Cl migration by the interstitial mechanism in MoS2 (bulk 2H, charge +1) was studied in RPA+ on r2SCAN's orbitals (remark: In this method r2SCAN's two structures are level within 0.03 eV, so they probably aren't its own minimum and saddle, and its own barrier may be higher; this method missed its lab check), where its migration barrier (within the (0 0 1) plane) equals 0.00 eV.
Nb₂Rh₉Pd (#123) was studied in r2SCAN meta-GGA, where its resistivity times mean free path along worst axis equals 13.2 ×10⁻¹⁶ Ω m².
cubic Sc2O3 (Ia-3) was studied in r2SCAN meta-GGA, where its electron Frohlich coupling equals 2.31, its electron polaron binding equals 205 meV, its electron polaron mass equals 1.8 m_e, its hole Frohlich coupling equals 4.02, its hole polaron binding equals 365 meV and its hole polaron mass equals 10 m_e.
A Hf_Sc center in CuScHfS₄ (#74) was studied in r2SCAN with HSE06 band edges (remark: further charges may be stable; Its formation energy is below zero at every Fermi level, so either the crystal takes up this defect in bulk, or a competing phase that would limit it isn't listed), where its transition level above valence band (+1/0) equals 0.89 eV and its transition level below conduction band (+1/0) equals 0.01 eV.
Within r2SCAN+U, Ca₄Mn₂O₇ (#64) is found to have a rms displacement along one axis at 0 K (Ca) of 0.049 Å, a rms displacement along one axis at 0 K (Mn) of 0.037 Å and a rms displacement along one axis at 0 K (O) of 0.059 Å.
Within r2SCAN+rVV10, Ba₅LaS₆ (#12) is found to have a reflectance (450 nm) of 15 %, a reflectance (550 nm) of 11 %, a reflectance (633 nm) of 8 % and a reflectance (650 nm) of 8 %.
Within r2SCAN+rVV10, Au₄GeBi₅ (#12) is found to have an interband ε2 (3 eV) of 13 and an interband ε2 (5 eV) of 4.3.
Na₃TeCl₇ (#8) was studied in r2SCAN+rVV10 shifted to the HSE06 gap, where its onset of direct absorption at 1 per μm equals 3.86 eV, its calculated onset above band gap equals 0.17 eV, its onset of direct absorption at 10 per μm equals 3.94 eV, its direct absorption at 589 nm equals 0.00 per μm and its efficiency of an ideal solar cell 0.5 μm thick by direct absorption equals 0.1 %.
Within r2SCAN meta-GGA, La₃Ni₄Zn₄ (#71) is found to have a states at the Fermi level per eV per atom of its element (La 5d) of 0.76, a states at the Fermi level per eV per atom of its element (La 4f) of 0.11, a states at the Fermi level per eV per atom of its element (Ni 3d) of 0.36 and a states at the Fermi level per eV per atom of its element (Zn 3d) of 0.009.
amorphous Ge₅₀Sn₁₂Te₃₈ was studied in r2SCAN+rVV10 (remark: a learned potential made the glass), where its harmonic heat capacity (100 K) equals 0.190 J/(g K), its harmonic heat capacity (150 K) equals 0.219 J/(g K), its harmonic heat capacity (200 K) equals 0.232 J/(g K), its harmonic heat capacity (250 K) equals 0.239 J/(g K), its harmonic heat capacity (300 K) equals 0.243 J/(g K) and its harmonic heat capacity (400 K) equals 0.246 J/(g K).
Within r2SCAN meta-GGA, CsCl-type PdBe is found to have a permittivity at 633 nm (ε1) of -7.2 and a permittivity at 633 nm (ε2) of 9.9.
Within r2SCAN meta-GGA, a neutral V_Mn center in L12 MnNi₃ (#221) (Mn-rich) is found to have a unrelaxed formation energy of 3.12 eV and a change of net moment of -3.9 μB.